DFT results

| compound | symmetry | method | result |
|---|---|---|---|
| monoclinic ZrSi | C2/c | r2SCAN | unit-cell volume 140.9 Å³; number of atoms in the cell 8 |
| tetragonal Zr<sub>2</sub>Ni<sub>2</sub>GeSb | I-42d | SevenNet-l3i5 (machine-learned potential) | unit cell volume (Z = 4) 445.6 Å³ |
| rhombohedral Mg<sub>2</sub>LaBiO<sub>6</sub> | R3 | r2SCAN | cell volume (hexagonal axes, 30 atoms) 377.0 Å³ |
| CuGeO3 | P21/c | PET-OMAD-S (machine-learned potential) | unit-cell volume 205.2 Å³; number of atoms in the cell 20; volume per atom 10.26 Å³ |
| orthorhombic KGeBrCl<sub>2</sub> | Pna2<sub>1</sub> | r²SCAN+rVV10 | volume of the conventional unit cell 591.6 Å³; number of formula units Z 4 |
| hexagonal Au<sub>5</sub>Ag | P-62m | SevenNet-0 (machine-learned potential) | volume of the unit cell (6 atoms) 108.7 Å³ |
| hexagonal SrIn<sub>2</sub>P<sub>2</sub> | P6<sub>3</sub>/mmc | PBEsol | cell volume V (10 atoms) 257.4 Å³; volume per atom 25.74 Å³ |
| GdGe39AsTe7Se32 | P1 | r2SCAN | unit-cell volume (80 atoms) 2036 Å³ |
| monoclinic Sr<sub>2</sub>HfZrO<sub>6</sub> | C2/m | MACE-MPA-0 (machine-learned potential) | unit cell volume (20 atoms) 283.6 Å³ |
| GeTiO4 | Cmmm | PET-MAD-S 1.6 (machine-learned potential) | volume of the conventional unit cell (12 atoms) 118.6 Å³ |
| hexagonal Cs<sub>6</sub>SiS<sub>4</sub> | P6<sub>3</sub>mc | r²SCAN+rVV10 | conventional cell volume (22 atoms) 835.3 Å³ |
| 6H-ZnS | P63mc | LDA | cell volume (Z = 6) 224.5 Å³ |
| monoclinic Ti<sub>8</sub>Si | Cm | r2SCAN | conventional cell volume (144 atoms) 2402 Å³ |
| orthorhombic BaCu<sub>4</sub>S<sub>3</sub> | Cmcm | r²SCAN+rVV10 | volume of the conventional unit cell 564.2 Å³; number of formula units Z 4 |
| tetragonal BaLaTi<sub>2</sub>O<sub>6</sub> | P4/mmm | r2SCAN | volume of the unit cell (10 atoms) 124.6 Å³; volume per atom 12.46 Å³ |
| hexagonal Mo<sub>3</sub>VS<sub>8</sub> | P-6m2 | PBE+D3(BJ) | cell volume (Z = 1) 204.8 Å³ |